We ran r²SCAN+U on F7Fe4O in Cm and found that its electron effective mass mn* (density of states) is 18 mₑ, its effective density of states in the conduction band at room temperature is 1.9e+21 cm⁻³, its energy offset of the next same-spin conduction band is 0.07 eV, its separation between Ec↑ and Ec↓ is 1.80 eV, its hole effective mass is 45 mₑ and its hole density-of-states effective mass is 16 mₑ.
We ran r²SCAN+rVV10 on h-boron nitride and found that its rms atomic displacement of boron per Cartesian direction at 298 K is 0.081 Å and its rms atomic displacement of nitrogen per Cartesian direction at 298 K is 0.085 Å.